| crystal | space group | theory | result |
|---|---|---|---|
| C2BiSbO6 | R3m | r2SCAN+rVV10 | volume of the conventional unit cell (hexagonal axes) 389.2 Å³; number of atoms in the cell 30; volume per atom 12.97 Å³ |
| Ca2Rh2Zn | Immm | r2SCAN | cell volume V (10 atoms) 200.5 Å³; volume per atom 20.05 Å³ |
| Sr2PtH4 | I4/mmm | PBEsol | unit cell volume 197.1 Å³; number of atoms in the cell 14 |
| Hg4SnS4Te | R3m | PET-OMat-S (machine-learned potential) | unit-cell volume (hexagonal axes, 30 atoms) 710.9 Å³ |
| tungsten phosphide (WP) | P-6m2 | PET-OMAD-S (machine-learned potential) | unit cell volume (Z = 1) 28.48 Å³ |
| CsKMg2SbAs | Imm2 | AM05 | unit cell volume (24 atoms) 779.6 Å³ |
| Sr2MgTaO5F | Cm | r2SCAN | volume of the unit cell 257.0 Å³; number of atoms in the cell 20 |
| Ba3Zn2Sb4 | C2/m | PET-OMat-S (machine-learned potential) | volume of the unit cell (18 atoms) 620.4 Å³ |
| Hf7TiO16 | P-1 | r2SCAN | unit cell volume 543.8 Å³; number of formula units Z 2 |
| calcium oxide (CaO) | - | r2SCAN | cell volume V (Z = 4) 111.2 Å³ |
| ZrTiAg | I4mm | EAM (force field) | unit-cell volume (6 atoms) 117.4 Å³; volume per atom 19.57 Å³ |
| La2O | Fd-3m | r2SCAN | cell volume V (Z = 16) 1238 Å³ |
| ScOs3B4 | Cmcm | PBE | unit cell volume (Z = 4) 345.0 Å³ |
| Mo2TiSe3Te3 | P3m1 | r2SCAN+rVV10 | conventional cell volume 211.0 Å³; number of formula units Z 1 |
| BaIr2Zn2B | P4/mmm | r2SCAN | unit-cell volume 105.8 Å³; number of atoms in the cell 6 |
| CdAl2 | Fm-3m | SOGGA | unit-cell volume (Z = 4) 246.5 Å³; volume per atom 20.54 Å³ |
| Nb2MnPd9 | P4/mmm | PET-OMat-S (machine-learned potential) | volume of the conventional unit cell (12 atoms) 186.5 Å³ |
| Li2Ca3Zn2P4 | P-3m1 | r2SCAN+rVV10 | cell volume V 208.0 Å³; number of formula units Z 1 |
| Al7P4As2Sb | Cm | PBEsol | unit-cell volume (Z = 2) 622.8 Å³ |
| ZrNi3 | R-3m | PBE | conventional cell volume (hexagonal axes) 474.5 Å³; number of atoms in the cell 36; volume per atom 13.18 Å³ |
| YPtAuZn | R3m | r2SCAN | volume of the unit cell (hexagonal axes) 233.6 Å³; number of formula units Z 3 |
| Na2ZnBr4 | Cmmm | r2SCAN | conventional cell volume (14 atoms) 388.7 Å³; volume per atom 27.77 Å³ |
| La2CoAg | P21/m | r2SCAN | unit cell volume 202.8 Å³; number of formula units Z 2 |
| molybdenum diarsenide (MoAs2) | C2/m | LDA | cell volume V (12 atoms) 195.4 Å³; volume per atom 16.28 Å³ |
| RbZnAuTe2 | Cmme | PBEsol | cell volume (20 atoms) 644.2 Å³ |
| In2TeSe | R3m | PBE+D3(BJ) | unit cell volume (hexagonal axes, 12 atoms) 382.8 Å³ |
| BaAg2SnSe4 | I222 | MACE-MPA-0+D3(BJ) (machine-learned potential) | cell volume (Z = 2) 434.1 Å³ |
| Ho5Au2Bi | I4/mcm | r2SCAN | unit cell volume 842.2 Å³; number of formula units Z 4; volume per atom 26.32 Å³ |
| Al2PAs | R3m | PET-OMAD-S+D3(BJ) (machine-learned potential) | unit cell volume (hexagonal axes) 252.8 Å³; number of formula units Z 3 |
| ZnGa2SiAs4 | I-42m | PET-OMAD-S (machine-learned potential) | conventional cell volume (16 atoms) 352.8 Å³ |
| HfVN2 | P-6m2 | PBE | unit cell volume (Z = 1) 40.93 Å³ |
| HfZr2TiO8 | Pm | MACE-MPA-0 (machine-learned potential) | unit cell volume (12 atoms) 140.8 Å³; volume per atom 11.73 Å³ |